Calculated properties

N2 O3 Zr3 (space group Cmc21) was studied in r2SCAN, where its isochoric heat capacity (50 K) equals 17.6 J/(mol K), its isochoric heat capacity (100 K) equals 57.6 J/(mol K), its isochoric heat capacity (200 K) equals 118.4 J/(mol K), its isochoric heat capacity (298 K) equals 150.4 J/(mol K), its isochoric heat capacity (600 K) equals 184.0 J/(mol K) and its isochoric heat capacity (1000 K) equals 193.6 J/(mol K).
Within r²SCAN+U, K2 Mn1 O11 U3 (space group R-3c) is found to have an isochoric heat capacity (50 K) of 71 J/(mol K), an isochoric heat capacity (100 K) of 177 J/(mol K), an isochoric heat capacity (200 K) of 294 J/(mol K), an isochoric heat capacity (298 K) of 348 J/(mol K), an isochoric heat capacity (600 K) of 401 J/(mol K) and an isochoric heat capacity (1000 K) of 415 J/(mol K).
Be1 S2 Zn1 (space group Pna21) was studied in r2SCAN, where its isochoric heat capacity (50 K) equals 13.6 J/(mol K), its isochoric heat capacity (100 K) equals 36.0 J/(mol K), its isochoric heat capacity (200 K) equals 67.2 J/(mol K), its isochoric heat capacity (298 K) equals 81.6 J/(mol K), its isochoric heat capacity (600 K) equals 94.4 J/(mol K) and its isochoric heat capacity (1000 K) equals 97.6 J/(mol K).
B2 Na4 O5 (space group C2/c) was studied in r2SCAN, where its isochoric heat capacity (50 K) equals 30 J/(mol K), its isochoric heat capacity (100 K) equals 94 J/(mol K), its isochoric heat capacity (200 K) equals 160 J/(mol K), its isochoric heat capacity (298 K) equals 192 J/(mol K), its isochoric heat capacity (600 K) equals 240 J/(mol K) and its isochoric heat capacity (1000 K) equals 260 J/(mol K).
Mn1 O4 Se1 (space group Cmcm) was studied in r²SCAN+U, where its isochoric heat capacity (50 K) equals 21.0 J/(mol K), its isochoric heat capacity (100 K) equals 52.8 J/(mol K), its isochoric heat capacity (200 K) equals 90.6 J/(mol K), its isochoric heat capacity (298 K) equals 111.0 J/(mol K), its isochoric heat capacity (600 K) equals 136.2 J/(mol K) and its isochoric heat capacity (1000 K) equals 144.0 J/(mol K).
antifluorite Na2Se (space group Fm-3m) was studied in r²SCAN+rVV10, where its isochoric heat capacity (50 K) equals 24.3 J/(mol K), its isochoric heat capacity (100 K) equals 52.2 J/(mol K), its isochoric heat capacity (200 K) equals 67.8 J/(mol K), its isochoric heat capacity (298 K) equals 71.4 J/(mol K), its isochoric heat capacity (600 K) equals 74.1 J/(mol K) and its isochoric heat capacity (1000 K) equals 74.4 J/(mol K).
L21 Ni2ZrIn was studied in r2SCAN, where its isochoric heat capacity (50 K) equals 34.0 J/(mol K), its isochoric heat capacity (100 K) equals 70.8 J/(mol K), its isochoric heat capacity (200 K) equals 90.8 J/(mol K), its isochoric heat capacity (298 K) equals 95.6 J/(mol K), its isochoric heat capacity (600 K) equals 98.8 J/(mol K) and its isochoric heat capacity (1000 K) equals 99.2 J/(mol K).
Within r2SCAN, Ag1 La1 O1 S1 (space group P4bm) is found to have an isochoric heat capacity (50 K) of 32.0 J/(mol K), an isochoric heat capacity (100 K) of 58.4 J/(mol K), an isochoric heat capacity (200 K) of 82.0 J/(mol K), an isochoric heat capacity (298 K) of 90.4 J/(mol K), an isochoric heat capacity (600 K) of 97.2 J/(mol K) and an isochoric heat capacity (1000 K) of 98.8 J/(mol K).
Cd1 K6 Te4 (space group P63mc) was studied in r²SCAN+rVV10, where its isochoric heat capacity (50 K) equals 158 J/(mol K), its isochoric heat capacity (100 K) equals 233 J/(mol K), its isochoric heat capacity (200 K) equals 263 J/(mol K), its isochoric heat capacity (298 K) equals 270 J/(mol K), its isochoric heat capacity (600 K) equals 273 J/(mol K) and its isochoric heat capacity (1000 K) equals 274 J/(mol K).
Li2ZnSiO4 (space group P21/c) was studied in r2SCAN, where its isochoric heat capacity (50 K) equals 13.6 J/(mol K), its isochoric heat capacity (100 K) equals 44.0 J/(mol K), its isochoric heat capacity (200 K) equals 100.8 J/(mol K), its isochoric heat capacity (298 K) equals 136.0 J/(mol K), its isochoric heat capacity (600 K) equals 177.6 J/(mol K) and its isochoric heat capacity (1000 K) equals 191.2 J/(mol K).
Au1 Cr1 S2 (space group R-3m) was studied in r2SCAN, where its isochoric heat capacity (50 K) equals 24.4 J/(mol K), its isochoric heat capacity (100 K) equals 47.2 J/(mol K), its isochoric heat capacity (200 K) equals 76.8 J/(mol K), its isochoric heat capacity (298 K) equals 88.0 J/(mol K), its isochoric heat capacity (600 K) equals 96.4 J/(mol K) and its isochoric heat capacity (1000 K) equals 98.4 J/(mol K).
Within r2SCAN, Ba1 F2 O5 Te1 W1 (space group P21/c) is found to have an isochoric heat capacity (50 K) of 51 J/(mol K), an isochoric heat capacity (100 K) of 101 J/(mol K), an isochoric heat capacity (200 K) of 164 J/(mol K), an isochoric heat capacity (298 K) of 197 J/(mol K), an isochoric heat capacity (600 K) of 232 J/(mol K) and an isochoric heat capacity (1000 K) of 243 J/(mol K).
Within r2SCAN, Sn2 Y1 Zn1 (space group P4/nmm) is found to have an isochoric heat capacity (50 K) of 46.8 J/(mol K), an isochoric heat capacity (100 K) of 79.2 J/(mol K), an isochoric heat capacity (200 K) of 94.0 J/(mol K), an isochoric heat capacity (298 K) of 97.2 J/(mol K), an isochoric heat capacity (600 K) of 99.2 J/(mol K) and an isochoric heat capacity (1000 K) of 99.6 J/(mol K).
Ba12 Fe1 S20 Si3 (space group Pm) was studied in r²SCAN+rVV10, where its isochoric heat capacity (50 K) equals 306 J/(mol K), its isochoric heat capacity (100 K) equals 565 J/(mol K), its isochoric heat capacity (200 K) equals 752 J/(mol K), its isochoric heat capacity (298 K) equals 821 J/(mol K), its isochoric heat capacity (600 K) equals 875 J/(mol K) and its isochoric heat capacity (1000 K) equals 889 J/(mol K).
monoclinic Li2Mn(SO4)2 was studied in r²SCAN+U, where its isochoric heat capacity (50 K) equals 35 J/(mol K), its isochoric heat capacity (100 K) equals 91 J/(mol K), its isochoric heat capacity (200 K) equals 165 J/(mol K), its isochoric heat capacity (298 K) equals 212 J/(mol K), its isochoric heat capacity (600 K) equals 280 J/(mol K) and its isochoric heat capacity (1000 K) equals 306 J/(mol K).
Cu2 Hg1 Se2 Sn1 Te2 (space group C2) was studied in r²SCAN+rVV10, where its isochoric heat capacity (50 K) equals 91.2 J/(mol K), its isochoric heat capacity (100 K) equals 152.0 J/(mol K), its isochoric heat capacity (200 K) equals 184.8 J/(mol K), its isochoric heat capacity (298 K) equals 192.8 J/(mol K), its isochoric heat capacity (600 K) equals 197.6 J/(mol K) and its isochoric heat capacity (1000 K) equals 199.2 J/(mol K).